Computed values

## NaFeAlH6 in P312
DFT-r2SCAN results
volume of the conventional unit cell: 79.92 Å³
number of atoms in the cell: 9

## B1 lead monoselenide
DFT-r2SCAN results
conventional cell volume (8 atoms): 235.1 Å³